{"formula": "ordered Ta₀.₂₅Nb₀.₇₅VO₅", "sg": "Pm", "xc": "DD-RSH-CAM with spin-orbit coupling", "calculated difference between the lowest direct and fundamental band gaps (E_dir − Eg) in DD-RSH-CAM [eV]": 0.03}